DFT results

Calculations on RbNa2TaSe4 (space group I-42m) with GGA-PBEsol yield a unit cell volume of 496.2 Å³ and a number of formula units Z of 2.

Calculations on SrAcMnFeO6 (space group F-43m, No. 216) with r²SCAN yield a cell volume V of 472.4 Å³ and a number of formula units Z of 4.

Calculations on BaBiTe3 (space group P4/nmm) with r2SCAN+rVV10 yield a volume of the unit cell of 358.8 Å³ and a number of formula units Z of 2.

With r²SCAN, we obtain for ZrSi (space group Cmmm, No. 65) a unit-cell volume of 73.14 Å³ and a number of formula units Z of 2.

Calculations on ordered In0.75Ga0.25N (space group P-43m, No. 215) with PET-OMat-S+D3(BJ) (machine-learned potential) yield a volume of the unit cell (8 atoms) of 116.7 Å³.

With r²SCAN, we obtain for Cd5Ag (space group P4/mmm, No. 123) a cell volume V (6 atoms) of 123.9 Å³.

With r2SCAN+rVV10, we obtain for La3NTe3 (space group C2/m, No. 12) a unit cell volume of 882.3 Å³ and a number of formula units Z of 4.

With r²SCAN, we obtain for ZrNiGa (space group P-62m, No. 189) a cell volume (Z = 3) of 139.8 Å³.